Computed values

* W$_{8}$Re in I4/mmm, No. 139: GFN1-xTB (tight binding) bulk modulus B 260 GPa